Calculated properties

formula; space group; theory; result
AgIn₂; #225; HISS; "volume of the unit cell 291.9 Å³; number of atoms in the cell 12"
LuTeF; R-3m; HSE06; volume of the unit cell (hexagonal axes, Z = 6) 421.1 Å³
CsOsWO₆; #74; r2SCAN+rVV10; "volume of the unit cell 536.0 Å³; number of atoms in the cell 36"
BaLaO2; R-3m; r2SCAN+rVV10; volume of the unit cell (hexagonal axes, 12 atoms) 224.4 Å³